First-principles data

crystal	symmetry	case	theory	result
orthorhombic RbPbRhF6	Imma	-	r2SCAN meta-GGA	electron effective mass 2.40 m_e
rhombohedral RbK2PuI6	R3	-	r2SCAN+rVV10	formation energy -1.6 eV/atom
triclinic Zr3MoMn8	P1	-	r2SCAN meta-GGA	elastic constant (C24) 3.1 GPa; elastic constant (C25) 0.3 GPa; elastic constant (C26) -0.2 GPa; elastic constant (C34) -1.4 GPa; elastic constant (C35) -2.8 GPa; elastic constant (C36) -2.4 GPa
monoclinic KCuFeCl5	C2/c	-	r2SCAN+U+rVV10	electron density of states mass 2.5 m_e; effective density of conduction states at 300 K 9.8e+19 per cm³; distance to the next conduction band of its spin 0.36 eV; distance to the conduction bottom of the other spin 3.57 eV; hole mass 2.4 m_e; hole density of states mass 2.2 m_e
MgCdZn2O4	I-42m	-	GW (G₀W₀@r2SCAN)	calculated band gap 2.9 eV
tetragonal Ag2AlBS4	I-4	Sr at the Ag position, site 2c at 0 0.5 0.25, in the growth that favours it most	r2SCAN with HSE06 band edges	formation energy with Fermi level at valence band top (charge +1) 0.28 eV; formation energy with Fermi level at valence band top (charge 0) 3.32 eV; formation energy with Fermi level at valence band top (charge -1) 6.14 eV
Tl4Cu11Sn3O18	C2/m	-	r2SCAN+U+rVV10	bulk modulus 62 GPa
cubic PdPtAuZn	F-43m	-	r2SCAN meta-GGA	states at Fermi level with spin-orbit coupling 0.28 per eV per atom
Ni8PtB2	C2/m	-	r2SCAN meta-GGA	states at the Fermi level per eV per atom of its element (Ni 3d) 0.87; states at the Fermi level per eV per atom of its element (Pt 5d) 1.00; states at the Fermi level per eV per atom of its element (B 2p) 0.11
NiPd5	P4/mmm	(103) surface, ending in NiPd5 over NiPd5	r2SCAN meta-GGA	moment within spheres of topmost atoms (Pd) 0.34 μB; moment within spheres of topmost atoms (Ni) 1.22 μB
Sr(ClO2)2	Ccce	-	r2SCAN+rVV10	electron effective mass 0.73 m_e
KBeAs	P-6m2	-	r2SCAN meta-GGA	elastic constant (C11) 127 GPa; elastic constant (C12) 27.2 GPa; elastic constant (C13) 7.2 GPa; elastic constant (C33) 70.5 GPa; elastic constant (C44) 19.3 GPa
tetragonal CaY2CBi	P4/mmm	-	r2SCAN meta-GGA	electrons per atom (filled shells, Y 4d) 2.1; electrons per atom (filled shells, C 2p) 3.6; band centre from the Fermi level (filled shells, C 2p) -2.36 eV; electrons per atom (filled shells, Bi 6s) 1.7; band centre from the Fermi level (filled shells, Bi 6s) -11.75 eV; electrons per atom (filled shells, Bi 6p) 4.1
hexagonal zinc telluride (ZnTe)	P6_422	-	HSE06 hybrid DFT	lowest optical phonon at the zone centre (negative if imaginary) 50.96 cm⁻¹
tetragonal HfTa2N	P4/nmm	-	DFT (PBEsol)	volume 15 Å³/atom
orthorhombic rubidium tetracyanoplatinate(II) (Rb2Pt(CN)4)	Imma	-	r2SCAN meta-GGA	shear modulus 6.0 GPa; Young's modulus 16.3 GPa; Poisson ratio 0.35; density 3.36 g/cm³; hydrostatic bulk modulus 15.8 GPa; universal anisotropy index 3.1